Computed values

[HSE06] HgCd₃Sb₄As₄ (space group R3m, rhombohedral), +4.5% isotropic strain within the (0001) plane: volume = 28 Å³ per atom
[rev-vdW-DF2] AlAsSe (space group P21/m): volume = 26 Å³ per atom